Calculated properties

Crystal; Symmetry; Method; ε1 at 633 nm; Absorptive part ε2 of the complex permittivity for 633 nm light
Y2VRu3; Cmmm; r²SCAN; -3.5; 32
rhombohedral AlCu2La; R-3m; r²SCAN; -8.4; 11
orthorhombic BiIn5; Cmmm; r²SCAN; -32; 24
orthorhombic AlIn2Ba; Cmcm; r²SCAN; 0.54; 28
tetragonal AlZn4Au3Ba2; P-4m2; r²SCAN; -12; 18
hexagonal Rh6LaSiSb3; P-6m2; r²SCAN; 8.2; 22
rhombohedral Bi4PtPd2; R-3m; r²SCAN; -14; 18
orthorhombic NiGe2 (nickel digermanide); Cmce; r²SCAN; 7.3; 27
trigonal ZrInS2; P-3m1; r²SCAN; 2.7; 2.3
tetragonal Zn2AgLa3; P4/mmm; r²SCAN; -5.7; 17
La3Mg2Sn4; C2/m; r²SCAN; 7.8; 19
hexagonal Rh2Sr; P6_3/mmc; r²SCAN; -6.2; 19
cubic ZnPt4La; F-43m; r²SCAN; 7.3; 23
Zr6Sn2Si; P-62m; r²SCAN; -4.7; 19
tetragonal ZnMg3Ba2Ge4; P-4m2; r²SCAN; 11; 13
YNi3Rh2; Cmmm; r²SCAN; -11; 26
monoclinic PdLaCaSi2; C2/m; r²SCAN; 2.2; 13
cubic GaRhRuTi; F-43m; r²SCAN; 16; 26
tetragonal SnRh2Y; I4/mmm; r²SCAN; -0.94; 19
hexagonal Rh3Co; P6_3/mmc; r²SCAN; -24; 37
hexagonal Ni3ScGe2; P6/mmm; r²SCAN; 3.7; 14
monoclinic Bi5Sn4Ba2; C2/m; r2SCAN+rVV10; -9.9; 22
orthorhombic Ga2ZnPdSr2; Ibam; r²SCAN; -4.5; 16
monoclinic Ga2Pt8Sb; C2/m; r²SCAN; -4.3; 20
rhombohedral PaHCl; R-3m; r2SCAN+rVV10; -1.2; 10
Zr3PtAu2Al3; P-62m; r²SCAN; 5.8; 23
tetragonal Al4HfSc5; P4/mmm; r²SCAN; -0.69; 24
antiperovskite InMn3N; -; r²SCAN; 2.0; 14
orthorhombic PtIr2Ca2; Immm; r²SCAN; -0.39; 9.6
orthorhombic PtLaBaTe3; Cmcm; r2SCAN+rVV10; 9.2; 2.7
Ru2ZnSi; Cmcm; r²SCAN; -1.3; 25
orthorhombic AlGa2Y2; Immm; r²SCAN; -0.53; 17